{"formula": "Na4SiO4", "sg": "P-1, #2", "xc": "r²SCAN", "m_h at 19° to the (100) plane normal [m₀]": 15, "hole effective mass along a direction 13° from [011] [m₀]": 16, "hole mass 16° off the (010) normal [m₀]": 28}
{"formula": "GaN", "case": "N(i)-S(N) pair", "xc": "r²SCAN", "remark": "S_N–N_i(+4) has rearranged away from the named sites; S_N–N_i(+4) may not be converged", "complex binding energy for (S(N)-N(i))[4+] from S(N)[+] + N(i)[3+] (> 0 is attractive) [eV]": -2.36}
{"formula": "Na4BrCl3", "sg": "Pm-3m", "xc": "r²SCAN+SOC", "energy separation between the VBM and the split-off band [eV]": 0.27, "energy separation of the spin-split valence bands [meV]": 0.00, "spin-splitting coefficient α_VB [eV Å]": 0.00, "spin splitting Δ_CB [meV]": 0.00, "spin-splitting strength α in the conduction band [eV Å]": 0.00}
{"formula": "BaTeSe2", "sg": "P4mm", "xc": "HSE06", "remark": "doubtful: the k-mesh, or the interpolation on it, may be too coarse", "DOS near E_F (about ±0.2 eV) [states/eV per atom]": 0.081}
{"formula": "Ba2SrCaSb2O", "sg": "Immm, #71", "xc": "r²SCAN+rVV10", "formation energy per atom [eV atom⁻¹]": -1.89}
{"formula": "TiVRh2", "sg": "Amm2, #38", "xc": "r²SCAN", "Ti 3d orbital occupancy per atom": 2.8, "occupied Ti 3d band center relative to the Fermi level [eV]": -2.47, "V 3d orbital occupancy per atom": 3.8, "occupied V 3d band center relative to the Fermi level [eV]": -2.07, "Rh 4d orbital occupancy per atom": 8.3, "occupied Rh 4d band center relative to the Fermi level [eV]": -3.25}
{"formula": "Sc2ZrIn", "sg": "P4/mmm, #123", "case": "(001) in-plane biaxial strain of +2%, no out-of-plane cell relaxation", "xc": "PET-OMAD-S (machine-learned potential)", "remark": "doubtful: it relaxed to a cell whose proportions differ from the given one's by over 8%", "lowest zone-centre optic mode frequency (negative when imaginary) [1/cm]": 90.36}
{"formula": "Mg4AuIn3", "sg": "P4/mmm, #123", "xc": "r²SCAN", "Au 5d orbital occupancy per atom": 9.8, "occupied Au 5d band center relative to the Fermi level [eV]": -5.22, "In 5s orbital occupancy per atom": 1.5, "occupied In 5s band center relative to the Fermi level [eV]": -5.40, "In 5p orbital occupancy per atom": 2.8, "occupied In 5p band center relative to the Fermi level [eV]": -3.00}
{"formula": "Mg5Pd6Bi", "sg": "Cmmm", "xc": "r²SCAN", "mean atomic volume [Å3/atom]": 16.6}
{"formula": "MgCuP", "sg": "P63mc, #186", "xc": "GGA-PBEsol", "lowest zone-centre optic mode frequency (negative when imaginary) [1/cm]": 113.8}
{"formula": "ferroelectric orthorhombic HfO2", "case": "Ti(Hf)-Si(Hf) pair", "xc": "PBE0", "remark": "the host may rearrange around Si_Hf–Ti_Hf(+2)", "complex binding energy for (Si(Hf)-Ti(Hf))[2+] from Si(Hf)[+] + Ti(Hf)[+] (> 0 is attractive) [eV]": 0.48}
{"formula": "Ca2Sn3O8", "sg": "P63mc, #186", "xc": "r²SCAN", "electron mass m* in the basal (ab) plane [m₀]": 0.33, "m_e* along c [m₀]": 0.48}